First-principles data

Compound  Space group  Case  Functional  Result
Rb$_{2}$Au$_{2}$PuSe$_{4}$  C2/m, No. 12  -  r2SCAN+rVV10  magnetization M 0.0 μB per atom
Ti$_{2}$FePd  P4/mmm, No. 123  -  DFT-r2SCAN  electric field gradient V$_{zz}$ at Pd -5.11 ×10²¹ V/m²; η of the EFG at Pd 0.00; magnitude of C$_{Q}$(Pd) 81.6 MHz; highest-frequency Pd NQR line 24.5 MHz
Sn$_{3}$SbAs$_{2}$  I4/mmm, No. 139  (310) slab  r2SCAN+rVV10  surface energy γ 0.6 J/m2
WZr4TiN6  P4mm  on the lattice of HfZr4TiN6  DFT-PBEsol  DOS within ~0.4 eV of E$_{F}$ 0.437 states/eV per atom
Rb$_{2}$InPuO$_{6}$  Fm-3m, No. 225  -  DFT-r2SCAN  Pu-site μ$_{spin}$ magnitude (incl. SOC) 1.10 Bohr magnetons
RbCdP  P-6m2  on the lattice of CsCdP  DFT-HSE06  computed E$_{g}$^dir 0.642 eV
VF$_{4}$ (vanadium tetrafluoride)  C2/m, No. 12  -  r2SCAN+U+rVV10  valence band edge splitting ΔE$_{v}$ between spin channels 2.02 eV; opposite-spin CBM relative to the overall CBM 0.72 eV
CaAgP  P-62m  -  HSE06 + SOC  conduction-band effective mass along the lightest axis 0.038 m_0; maximum electron effective mass m*$_{e}$,max over all directions 0.11 m_0; electron density-of-states effective mass 0.066 m_0; conduction-band effective DOS at 300 K 4.2e+17 cm⁻³; m$_{h}$ 0.11 m_0; effective mass of holes m$_{h}$ along the lowest-mass direction 0.042 m_0